DFT results

With HSE06 + SOC, we obtain for monoclinic GaCdCuS₃ (space group Cm, No. 8) a undoped conductivity over relaxation time (best conducting, 900 K) of 0.0015 ×10¹⁸ per Ω m s, a undoped conductivity over relaxation time (second, 900 K) of 0.00095 ×10¹⁸ per Ω m s and a undoped conductivity over relaxation time (third, 900 K) of 0.00079 ×10¹⁸ per Ω m s. Calculations on trigonal NpAgNaBr₆ (space group P3̄1c, No. 163) with r2SCAN+U yield a largest spin moment within a sphere of 3.01 μB. With DFT-r2SCAN, we obtain for hexagonal BiPt₂Sb (space group P6̄m2, No. 187) a density of 13.61 g/cm³, an energy above competing phases of 22 meV/atom, a cohesive energy of 4.39 eV/atom and a states at Fermi level of 0.46 per eV per atom. Calculations on Hf3N4 (space group C2/m) (-1.5% biaxial strain in the (001) plane) with DFT-r2SCAN yield a lowest optical phonon at the zone centre (negative if imaginary) of 96.99 cm⁻¹. Calculations on monoclinic Al₈Ni₃ (space group C2/m, No. 12) with r2SCAN+rVV10 yield a density of states within about 0.4 eV of the Fermi level of 0.461 states/eV per atom. Calculations on CBr3F3Ge (space group C2/m) with HSE06+BSE yield a binding energy of the lowest direct exciton of 2.400 eV and an energy of the lowest bright exciton of 3.010 eV. Calculations on the (110) surface of YCu7O12 (space group Im-3) (ending in half a plane of O over O) with DFT-r2SCAN yield a work function of 5.91 eV. With DFT-r2SCAN, we obtain for tetragonal UNTe (space group P4/nmm, No. 129) a computed band gap of 0.00 eV. Calculations on trigonal Zn₆STe₅ (space group P3m1, No. 156) with Stillinger-Weber (force field) yield an elastic constant C44 of 22.46 GPa, a Poisson's ratio (Hill average) of 0.329, a longitudinal speed of sound in a polycrystal of 4.258 km/s, a transverse speed of sound in a polycrystal of 2.150 km/s and an elastic Debye temperature of 239.8 K. Calculations on orthorhombic NiHo₂BaO₅ (space group Immm, No. 71) with DFT-r2SCAN yield a mean field temperature without 4f moments of 276 K, a Curie Weiss temperature without 4f moments of -260 K, a magnon bandwidth of 78 meV and a fastest magnon speed of 45 km/s. With r2SCAN+rVV10, we obtain for rhombohedral FrCmPo₂ (space group R3̄m, No. 166) a nearest neighbours (Cm–Po) of 3.24 Å and a nearest neighbours (Fr–Po) of 3.92 Å. With DFT-r2SCAN, we obtain for trigonal TiPdTeO₆ (space group P3̄1c, No. 163) a mean Bader charge (Pd) of 1.24 e, a mean Bader charge (Ti) of 2.35 e, a mean Bader charge (Te) of 3.42 e and a mean Bader charge (O) of -1.17 e. With PET-MAD-S 1.6 (machine-learned potential), we obtain for trigonal Mg₃BeSeTe₃ (space group P3m1, No. 156) a lowest optical phonon at the zone centre (negative if imaginary) of 32.10 cm⁻¹. With DFT-r2SCAN, we obtain for Zr3Fe2Co (space group Cmmm) a net magnetic moment of 0.31 μB/atom. With r2SCAN+rVV10, we obtain for Sb₂Se₃(100) deposited on BP(110) a work of separation of 0.56 J/m², a shortest distance across of 2.06 Å and an interface dipole of -0.44 eV. Calculations on the ThCr2Si2-type Pd₂SrSb₂ (116) surface with r2SCAN+rVV10 yield a work function of 3.92 eV. With DFT-r2SCAN, we obtain for monoclinic ZrPa₂Ca₃N₆ (space group C2/m, No. 12) a unscreened plasma energy of free electrons of 2.64 eV, a least unscreened plasma energy over polarisations of 2.06 eV, a lowest plasmon of 1.64 eV, a width of clear window above plasmon of 0.00 eV, a sunlight absorbed by an opaque piece of 69 % and a daylight through a 10 nm film of 70 %. With DFT-r2SCAN, we obtain for monoclinic HgCu₂SiTe₂S₂ (space group C2, No. 5) a band centre from the valence band top (filled shells, Te 5s) of -11.75 eV, an electrons per atom (filled shells, Te 5p) of 4.6, a band centre from the valence band top (filled shells, Te 5p) of -3.23 eV, an electrons per atom (filled shells, S 3p) of 4.8 and a band centre from the valence band top (filled shells, S 3p) of -4.40 eV. Calculations on Sc5PS5 (space group C2/m) with DFT-r2SCAN (remark: metallic, and in good metals electrons carry most of the heat) yield a bulk over shear modulus of 1.45, a longitudinal sound speed of 7.25 km/s, a transverse sound speed of 4.35 km/s, a mean sound speed of 4.81 km/s, a Debye temperature of 533 K and a minimum lattice thermal conductivity of 1.2 W/(m K). With r2SCAN+U+rVV10, we obtain for monoclinic NiRbCsCl₄ (space group P2₁/m, No. 11) a hole mass (at 7° from [101]) of 2.7 m_e and a hole mass (at 15° from [10−1]) of 8.6 m_e. Calculations on orthorhombic Zn₄RhBa (space group Pmma, No. 51) with DFT-r2SCAN yield a field gradient Vzz (Ba) of -3.47 ×10²¹ V/m², a field gradient's asymmetry (Ba) of 0.66, a quadrupole coupling size (Ba) of 19.8 MHz, a highest NQR line (Ba) of 10.6 MHz, a field gradient Vzz (Rh) of -6.95 ×10²¹ V/m² and a field gradient's asymmetry (Rh) of 0.73. Calculations on LaPd4In3 (space group R-3m) with DFT-r2SCAN yield a states at the Fermi level of 0.47 per eV per atom. With r2SCAN+rVV10, we obtain for hexagonal Sr₃Ba₃Sb₂P₄ (space group P6̄2m, No. 189) an electrons per atom (filled shells, Ba 5p) of 6.0, a band centre from the valence band top (filled shells, Ba 5p) of -13.52 eV, an electrons per atom (filled shells, Sb 5s) of 1.8, a band centre from the valence band top (filled shells, Sb 5s) of -8.56 eV, an electrons per atom (filled shells, Sb 5p) of 4.4 and a band centre from the valence band top (filled shells, Sb 5p) of -1.65 eV. Calculations on monoclinic Pt₂Ge₂TeSe (space group P2₁, No. 4) (periodic 2/2 multilayer) with DFT-r2SCAN yield a formation energy of -0.52 eV/atom. With r2SCAN+U+rVV10, we obtain for trigonal Mn₂PbRb₃Br₉ (space group P3̄m1, No. 164) an electron density of states mass of 0.38 m_e, an effective density of conduction states at 300 K of 5.9e+18 per cm³, a distance to the next conduction band of its spin of 0.62 eV, a hole mass of 1.5 m_e, a hole density of states mass of 2.4 m_e and an effective density of valence states at 300 K of 9.2e+19 per cm³. Calculations on orthorhombic FeReP (space group Pnma, No. 62) with DFT-r2SCAN yield an elastic constant (C44) of 180 GPa, an elastic constant (C55) of 164 GPa and an elastic constant (C66) of 209 GPa. With DFT-r2SCAN, we obtain for monoclinic Ir₆Ru₂V (space group C2/m, No. 12) a mean Bader charge (V) of 1.33 e, a mean Bader charge (Ru) of 0.16 e and a mean Bader charge (Ir) of -0.27 e. With r2SCAN+rVV10, we obtain for Fm-3m Au(111) on P63/m Sr3GaN3(0001) (remark: this method failed a lab check: work of separation) a work of separation of 1.32 J/m². With DFT-r2SCAN, we obtain for neutral As(S) in cubic Cu₃AsS₄ (space group P4̄3m, No. 215) (pure-element reservoirs, 32-atom supercell) a formation energy of 1.07 eV. With DFT-r2SCAN, we obtain for SrC6 (space group P63/mmc) a states at the Fermi level per eV per atom of its element (Sr 4d) of 0.47 and a states at the Fermi level per eV per atom of its element (C 2p) of 0.14. With DFT-HSE06, we obtain for La(Zr) in ZrHfO₄ (space group Cmmm, No. 65) (remark: further charges may be stable) a transition level above valence band (+1/-1) of 0.36 eV and a transition level below conduction band (+1/-1) of 4.94 eV. With DFT-r2SCAN, we obtain for the tetragonal Pd₂CaP₂ (112) surface (space group I4/mmm, No. 139) (P-terminated, with CaPd₂ beneath) a work function of 4.01 eV.